First-principles data

## orthorhombic BaSrMgAs2 in Cmc2_1
r2SCAN+rVV10 results
shear modulus: 23.3 GPa
Young's modulus: 58.4 GPa
Poisson ratio: 0.25
density: 4.38 g/cm³
hydrostatic bulk modulus: 38.6 GPa
universal anisotropy index: 0.56

## film of HoRh(100) [Pm-3m] on Ag2SiS3(001) [P2_1/c]
r2SCAN+rVV10 results
shortest distance across: 2.89 Å
interface dipole: 0.42 eV

## orthorhombic ordered SnSe1.5S0.5 in Fmm2, using the Pb2Se3S cell parameters
PBEsol results
lowest optical phonon at the zone centre (negative if imaginary): -79.90 cm⁻¹

## NiSi2(110)/ML PbI2 contact
r2SCAN+rVV10 results
unrelaxed work of separation: 0.293 J/m²
spacing: 3.263 Å
work function of the contact: 4.881 eV
change of vacuum level on adding the sheet: -0.439 eV